Simulation summary

Calculations on NaTl2AsI6 (R3) with r2SCAN+rVV10 yield an energy above the convex hull of 60 meV per atom, an E<sub>coh</sub> of 2.37 eV per atom, a density ρ of 5.47 g/cc and a spin-orbit-corrected formation energy per atom of -0.567 eV per atom.
Calculations on AuPuI<sub>6</sub> (No. 2) with r2SCAN+rVV10 yield a hole eff. mass (22° from [110]) of 3.0 m0, a hole eff. mass (15° from [1−1−1]) of 6.7 m0 and a hole eff. mass (19° from [101]) of 9.8 m0.